First-principles data

According to PBEsol+DMFT at 600 K with a fixed double counting, Ba3Fe4Zn2As4P2 [I4/mmm] (double counting: fixed, kelvin: 600) has a percentage of magnetic-ion-derived states at the poorer edge of the DMFT gap Eg, reported as 0 if Eg is zero or set by a wide band of 0.00 %.